PET-OMat-S (machine-learned potential) predicts that InGeGaTe₃ in I4mm has a cell volume V of 345.7 Å³, a number of atoms in the cell of 12 and a volume per atom of 28.81 Å³.
r2SCAN meta-GGA gives KBiMo₂O₈ in I222 a unit cell volume of 781.4 Å³ and a number of formula units Z of 4.
GGA-PBE gives LuB₃O₆ in Cc a cell volume V (Z = 4) of 364.8 Å³ and a volume per atom of 9.120 Å³.
r2SCAN+rVV10 predicts that La₃NiSi₃ in Imm2 has a volume of the conventional unit cell of 325.8 Å³ and a number of atoms in the cell of 14.